First-principles data

MnPdZnGa in F-43m / DFT (r2SCAN) / real part ε1 of the complex permittivity for 633 nm light -3.9 / absorptive part ε2 of the complex permittivity for 633 nm light 9.8
CuAgSn in #216 / DFT (r2SCAN) / real part ε1 of the complex permittivity for 633 nm light -12 / absorptive part ε2 of the complex permittivity for 633 nm light 3.5
Mg5Pt3 in #12 / DFT (r2SCAN) / real part ε1 of the complex permittivity for 633 nm light -9.3 / absorptive part ε2 of the complex permittivity for 633 nm light 10
La6SbS5 in #12 / r2SCAN+rVV10 / real part ε1 of the complex permittivity for 633 nm light 0.24 / absorptive part ε2 of the complex permittivity for 633 nm light 1.9
Rh7Ga in #225 / DFT (r2SCAN) / real part ε1 of the complex permittivity for 633 nm light -30 / absorptive part ε2 of the complex permittivity for 633 nm light 25
Zr2Cu2Zn15 in #166 / DFT (r2SCAN) / real part ε1 of the complex permittivity for 633 nm light 0.43 / absorptive part ε2 of the complex permittivity for 633 nm light 20
Rh2Ga in Pnma / DFT (r2SCAN) / real part ε1 of the complex permittivity for 633 nm light -10 / absorptive part ε2 of the complex permittivity for 633 nm light 33
NiIr2Cu in #99 / DFT (r2SCAN) / real part ε1 of the complex permittivity for 633 nm light -22 / absorptive part ε2 of the complex permittivity for 633 nm light 34